Computed values

According to r2SCAN+rVV10, ML MoS2 contacted by Zn(10-10) has a change of vacuum level on adding the sheet of 0.318 eV.